Simulation summary

r2SCAN+rVV10 run on rhombohedral Ca4HfP2Se3 [No. 166] finished: volume of the conventional unit cell (hexagonal axes) = 705.6 Å³, number of atoms in the cell = 30